{"formula": "rhombohedral SrCaO₂", "sg": "R3̄m", "xc": "mBJ", "hole effective mass mh* harmonically averaged over directions [m0]": 1.102}
{"formula": "tetragonal Fe₉ZnGe₂", "sg": "I4/mmm", "xc": "PBEsol+DMFT at 600 K with a fixed double counting", "magnetic-ion share of the DMFT DOS at the gap edge where that share is smaller (0 if gapless or if a wide band sets the gap) [%]": 0.00, "average long-lived magnetic moment of the Fe atoms from DMFT [μ_B]": 1.61}
{"formula": "tetragonal Y₃InO", "sg": "P4/nmm", "xc": "DFT (r2SCAN)", "unscreened Drude plasma energy [eV]": 1.88, "lowest bare plasma energy over all polarisations [eV]": 1.72, "lowest volume plasmon energy Ep [eV]": 8.64, "plasmonic quality factor −ε1/ε2 at 633 nm": 0.15, "fraction of incident sunlight absorbed by an opaque specimen [%]": 47, "luminous transmittance T_lum for a 10 nm thin film [%]": 31}
{"formula": "hexagonal Y₄SnC₂Bi", "sg": "P6̄m2", "xc": "DFT (r2SCAN)", "Y 4d PDOS per atom integrated over occupied states": 1.9, "Sn 5s PDOS per atom integrated over occupied states": 1.5, "occupied Sn 5s band center relative to the Fermi level [eV]": -6.95, "Sn 5p PDOS per atom integrated over occupied states": 2.8, "occupied Sn 5p band center relative to the Fermi level [eV]": -1.81, "C 2p PDOS per atom integrated over occupied states": 3.4}